Calculated properties

| Crystal | Symmetry | Case | Method | Remark | Result |
|---|---|---|---|---|---|
| BiCdS2Cl | Pnma, #62 | - | HSE06 | - | optical dielectric constant 6.84; optical refractive index 2.62; Δn 0.382; electronic zero-frequency reflectivity R(0) 0.200; electronic dipole polarizability 19.1 Å³ per formula unit |
| NiZn on top of SiGe(001) | - | - | r2SCAN with HSE06 band edges | this method failed its lab check | barrier height ΦBn 0.60 eV; barrier height ΦBp 0.43 eV |
| ordered BiTe0.5Se0.5 | R-3m, #166 | - | r2SCAN+rVV10, from the Fermi surface | - | mean plasma energy ħω_p 7.49 eV |
| Ba2Se3 | Cmc21, #36 | at 300 K | r2SCAN+rVV10 | - | heat-carrier mean free path (median) 4.5 nm; median velocity of the phonons responsible for heat conduction 1.5 km/s; median relaxation time τ of the heat carriers 2.8 ps |
| Bi2CoSnO6 | C2/c, #15 | - | r2SCAN+U+rVV10 | - | V/N 13.1 A^3/atom |
| Sc3VO6 | R-3, #148 | - | r2SCAN+U | without LO-TO splitting | top zone-centre optical mode 697 cm-1 |
| ZnS | P63mc | electrons | r2SCAN+SOC | - | S (600 K, doping 1e+18 cm⁻³) -381 μV/K; S (600 K, doping 1e+19 cm⁻³) -190 μV/K; S (600 K, doping 1e+20 cm⁻³) -57 μV/K |
| CH7ClCuN2O6 | Pnma, #62 | - | r2SCAN+rVV10 | - | shear elastic modulus 10.5 GPa; Young modulus 27.1 GPa; Poisson coefficient 0.29; calculated density 2.35 g/cc; bulk modulus 21.6 GPa; universal anisotropic index 0.48 |
| CoPtAl | Cmcm, #63 | (001)-oriented surface | r2SCAN | - | surface energy 1.67 J m-2 |
| Ti2MnNiRh2Al2 | P-4m2, #115 | - | r2SCAN | - | spectral reflectance R(λ) at 450 nm 54 %; spectral reflectance R(λ) at 550 nm 53 %; spectral reflectance R(λ) at 633 nm 52 %; spectral reflectance R(λ) at 650 nm 51 % |
| a-HZO (Zr:Hf = 62:38) | - | - | r2SCAN with HSE06's shift | a learned potential made the glass | calculated optical band gap Eg from the Tauc plot 5.175 eV; n (λ = 633 nm) 2.156 |
| Pb2SmAl3O8 | Pn-3m, #224 | - | r2SCAN | - | bulk modulus 108 GPa |